AgGaO2 in Pna21, orthorhombic; r2SCAN; unit cell volume 219.1 Å³; number of formula units Z 4
Li3Nb3Fe2OsSn3 in Imm2, orthorhombic; MACE-MPA-0 (machine-learned potential); unit cell volume 355.6 Å³; number of formula units Z 2
ordered Hf0.5Zr0.5O2 in Pc, monoclinic; LDA; unit cell volume 134.5 Å³; number of atoms in the cell 12; volume per atom 11.21 Å³
BeP2 in I41/amd, tetragonal; r2SCAN; unit cell volume (Z = 4) 187.9 Å³
rock-salt NaF in Fm-3m; CHGNet 0.3.0 (machine-learned potential); unit cell volume 104.0 Å³; number of atoms in the cell 8
CsTl3TiO4 in P1; HSEsol; unit cell volume 203.9 Å³; number of atoms in the cell 9
Cd2ZnTe2Se in Cmc21; r2SCAN+rVV10; unit cell volume 721.9 Å³; number of formula units Z 4
CaIrAlGa5 in P4mm; PBEsol; unit cell volume (Z = 1) 151.3 Å³
La3Ni3Ga2 in Cmcm, orthorhombic; r2SCAN; unit cell volume (32 atoms) 660.8 Å³; volume per atom 20.65 Å³
Fe3BO6 in Pnma, orthorhombic; r2SCAN; unit cell volume 380.4 Å³; number of formula units Z 4
TiZrSnC in P63mc, hexagonal; MACE-MPA-0 (machine-learned potential); unit cell volume (8 atoms) 132.2 Å³
CdGa2PbAs4 in I-42m, tetragonal; r2SCAN; unit cell volume (Z = 2) 419.2 Å³
Li2PbZrF8 in I-4, tetragonal; r2SCAN; unit cell volume (24 atoms) 300.0 Å³; volume per atom 12.50 Å³
Ta3O7F in Pmma, orthorhombic; r2SCAN+rVV10; unit cell volume 582.6 Å³; number of formula units Z 4
TiVSi4 in Amm2; PET-OMat-S (machine-learned potential); unit cell volume (12 atoms) 164.8 Å³
Mg2NiSn in P63/mmc, hexagonal; PBE; unit cell volume 160.2 Å³; number of atoms in the cell 8; volume per atom 20.02 Å³
Ti2W10Re3Mn in R-3m, rhombohedral; r2SCAN; unit cell volume (hexagonal axes) 740.6 Å³; number of atoms in the cell 48
RbSrFe3O6 in P21, monoclinic; r2SCAN+U; unit cell volume 400.6 Å³; number of atoms in the cell 22
NbTaN2 in P-3m1; PBEsol; unit cell volume 42.48 Å³; number of atoms in the cell 4
Au2HgSiTe4 in I-42m, tetragonal; r2SCAN+D4; unit cell volume 488.4 Å³; number of atoms in the cell 16; volume per atom 30.53 Å³
CaCu5-type LaCu5; PBEsol; unit cell volume (6 atoms) 91.20 Å³; volume per atom 15.20 Å³
Ge5Si4C3 in Pm, monoclinic; SevenNet-0 (machine-learned potential); unit cell volume (Z = 1) 201.8 Å³
VPd2 in Immm, orthorhombic; HSE06; unit cell volume 83.93 Å³; number of formula units Z 2
Na4Ba2O(PO4)2 in I4/mmm, tetragonal; r2SCAN; unit cell volume (Z = 2) 532.4 Å³; volume per atom 15.66 Å³
In2Ti5O12 in C2/m, monoclinic; r2SCAN; unit cell volume (76 atoms) 961.4 Å³
V6GaIr in Pm-3, cubic; r2SCAN; unit cell volume (8 atoms) 107.6 Å³; volume per atom 13.45 Å³
Nb5V in C2/m; r2SCAN; unit cell volume 209.5 Å³; number of formula units Z 2; volume per atom 17.46 Å³
Pb2GeO4 in I4/mmm, tetragonal; vdW-DF-C09; unit cell volume 193.4 Å³; number of formula units Z 2
KIn4 in I4/mmm, tetragonal; r2SCAN+SOC; unit cell volume (10 atoms) 298.9 Å³
CaCoSi2O6 pyroxene; rigid-ion Morse (force field); unit cell volume (40 atoms) 451.5 Å³
NaUSiO5 in C2/c; r2SCAN+U; unit cell volume (32 atoms) 451.5 Å³
Ti2InAl in P4/mmm, tetragonal; PET-OMat-S (machine-learned potential); unit cell volume 70.99 Å³; number of formula units Z 1; volume per atom 17.75 Å³